DFT results

formula	symmetry	functional	result
Au (gold)	-	EAM (force field)	unit cell volume (4 atoms) 71.63 Å³
CsRbIn2Br4	P1	r²SCAN	volume of the conventional unit cell 972.2 Å³; number of formula units Z 3